First-principles data

Task: estimate the HSE result for Bi2FeF8 [C2/m].
Answer: calculated minimum direct band gap 3.12 eV and calculated energy gap including spin-orbit interaction 2.47 eV

Task: estimate the r²SCAN result for Tb2GeB2O8 [Pbcn] (at 600 K).
Answer: lattice thermal conductivity κL 3.3 W/m·K, kL (no isotope scattering) 3.3 W/m·K, lattice thermal conductivity including grain-boundary scattering (100 nm grains) 2.6 W/m·K, lattice contribution to the thermal diffusivity 0.96 mm²/s, CV per unit volume 3.42 MJ/(m³ K) and anharmonic phonon linewidth as a percentage of phonon frequency (weighted by heat capacity) 2.4

Q: What does r²SCAN give for HfAu5 [C2/m]?
A: The Im ε_inter at ħω = 0.5 eV is 37, the Im ε_inter at ħω = 0.75 eV is 34, the Im ε_inter at ħω = 1 eV is 28, the Im ε_inter at ħω = 1.25 eV is 24, the Im ε_inter at ħω = 1.5 eV is 17 and the Im ε_inter at ħω = 2 eV is 15.

Task: estimate the r²SCAN + SOC result for p-type carriers in CuBeGaSe3 [Cm] (remark: The undoped crystal's own electrons and holes change the coefficient by 10 μV/K or more up to 10¹⁸ per cm³ at 900 K, and the second set's often at heavier doping and lower temperature too. Those values hang on the gap, and on giving electrons and holes the same relaxation time. r2SCAN usually makes a gap too narrow. HSE06 gives these bands a gap of 1.78 eV).
Answer: thermoelectric power at 900 K and a carrier density of 1e+18 cm⁻³ 608 μV K⁻¹, thermoelectric power at 900 K and a carrier density of 1e+19 cm⁻³ 478 μV K⁻¹, thermoelectric power at 900 K and a carrier density of 1e+20 cm⁻³ 281 μV K⁻¹ and thermoelectric power at 900 K and a carrier density of 1e+21 cm⁻³ 96 μV K⁻¹

Q: What does r²SCAN give for MnFeAs4 [P2/m]?
A: The net magnetic moment μ is 0.00 μB per atom.

Q: What does PBEsol+U give for MgLuNi2P2 [P-3m1]?
A: The average volume per atom is 14.9 A^3/atom.

Q: What does EAM (force field) give for Ag7Al [I4/mmm]?
A: The c44 is 45.06 GPa, the νH is 0.363, the vL (polycrystal) is 3.825 km/s, the vt (polycrystal) is 1.771 km/s and the Debye temperature derived from elastic moduli is 231.1 K.

Task: estimate the r²SCAN result for TmNiGa [Pnma].
Answer: free-carrier plasma frequency 3.56 eV, root-mean-square Fermi velocity 3.94 ×10⁵ m/s, bulk resistivity × electron mean free path 16.2 ×10⁻¹⁶ Ω m², lowest free-carrier plasma energy 2.69 eV, plasma frequency along the direction where it is highest 4.14 eV and product of bulk resistivity and mean free path (ρ0λ) along the optimal axis 12.3 ×10⁻¹⁶ Ω m²

Q: What does r²SCAN+D4 give for aluminium iodide (AlI3) [P21/c]?
A: The heat of formation is -0.75 eV per atom.
Experiment gives AlI3 (P21/c) a formation enthalpy of -75 kcal/mol, or -0.813 eV/atom (298 K).

Q: What does r²SCAN+rVV10 give for amorphous As42Sb6Se52 (remark: a learned potential made the glass; this method failed its lab check; its conductivities tend to be low)?
A: The AF thermal conductivity at 300 K is 0.151 W/m·K and the thermal diffusivity at 300 K is 0.111 mm²/s.

Task: estimate the r²SCAN+rVV10 result for PbBi15Mg8Te32 [Cm].
Answer: net magnetic moment μ 0.00 μB per atom

Q: What does r²SCAN+rVV10 give for a neutral vacancy on the Se sublattice (site 2 of 2) in a sheet of ordered HfS1.5Se0.5 (36-atom supercell)?
A: The vacuum work function is 4.83 eV.

Task: estimate the r²SCAN+U result for RbNa2Fe3(P2O7)2Cl [C2/c].
Answer: rigidity modulus 37.0 GPa, elastic modulus 92.9 GPa, lateral contraction ratio ν 0.26, density 3.49 g/cm³, inverse volume compressibility 61.0 GPa and AU 0.50

Q: What does HSE06+D3 give for marcasite-type ruthenium diphosphide?
A: The heat of formation is -0.90 eV per atom.

Q: What does r²SCAN give for rubidium metaphosphate (RbPO3) [P212121]?
A: The calculated minimum direct band gap is 6.09 eV.

Q: What does r²SCAN give for Zr2TiNi3PdAs4 [Pm]?
A: The elastic tensor component C44 is 76.0 GPa, the elastic tensor component C55 is 54.0 GPa, the elastic tensor component C66 is 70.9 GPa, the elastic tensor component C15 is 6.4 GPa, the elastic tensor component C25 is 0.0 GPa and the elastic tensor component C35 is 6.2 GPa.

Task: estimate the r²SCAN+rVV10 result for C11H9FN2O5 [P-1].
Answer: Vzz at the F nucleus 29.0 ×10²¹ V/m² and EFG asymmetry parameter η at the F site 0.10

Q: What does MS-B86bl give for the neutral Li interstitial in RbMnI3 [P-1] (30-atom supercell) (remark: doubtful: the moment doesn't fit the electron count, so bands are partly filled on this k-mesh)?
A: The total spin magnetic moment of the cell is 0.859 μB and the maximum site-projected spin moment is 4.319 μB.

Task: estimate the r²SCAN result for CaMn2C2 [Fddd].
Answer: mean Bader basin volume V_Bader of Ca 12.4 Å3, mean Bader basin volume V_Bader of Mn 10.3 Å3 and mean Bader basin volume V_Bader of C 13.8 Å3

Task: estimate the r²SCAN result for Ca3C3Se [P-6m2].
Answer: position of the strongest infrared absorption band 1733 cm⁻¹, IR intensity of the most intense mode 2619 km/mol, sum of infrared (IR) band intensities 5609 km/mol and highest polar longitudinal optical phonon frequency 1778 cm⁻¹

Task: estimate the r²SCAN+rVV10 and r²SCAN result for ordered Cd0.5Zn0.5Se [P3m1].
Answer: square of the largest thickness-shear coupling factor k 2.7 %, largest thin-film piezoelectric coefficient e31,f 0.29 C m⁻² and energy harvesting figure of merit in the optimum orientation 1.0 GPa

Q: What does r²SCAN + SOC give for SrIn2TiF8 [P2/m]?
A: The spin-orbit-induced spin splitting in the valence band is 0.00 meV, the valence-band linear Rashba/Dresselhaus spin-splitting coefficient is 0.00 eV Å, the conduction-band spin splitting is 0.00 meV and the CB spin-splitting coefficient α is 0.00 eV Å.

Q: What does PBEsol + SOC give for YAuAl3 [I4mm]?
A: The high-energy cut-off of the phonon spectrum is 49 meV.

Task: estimate the r²SCAN+rVV10 with HSE06 band edges result for Re on W's site in WMoTe2Se2 [P-6m2].
Answer: ε(+1/0) − Ev 0.68 eV and Ec − ε(+1/0) 0.38 eV